C₁₂H₆N₂O₂S₂ (space group P2₁/c) by r²SCAN+rVV10 => energy above the convex hull 249 meV atom⁻¹, cohesive energy (E_coh) 5.42 eV/atom, density ρ 1.71 g/cm3
Rb₂AgI₃ (space group Pnma) by r²SCAN+rVV10 => energy above the convex hull 0.0 meV atom⁻¹, cohesive energy (E_coh) 2.78 eV/atom, density ρ 4.47 g/cm3, ΔE_f with SOC -1.235 eV/atom [lab value: density = 4.23 g/cm³ (K2AgI3 type, single crystal, measured density)]